Computed values

Formula & Symmetry & Method & Result \\
\hline
SiO$_{2}$ (silica) & P6$_{2}$22 & AM05 & unit cell volume 125.2 Å³; number of atoms in the cell 9 \\
Al4GaSb5 & I-4 & GGA-PBEsol & unit cell volume (20 atoms) 584.0 Å³ \\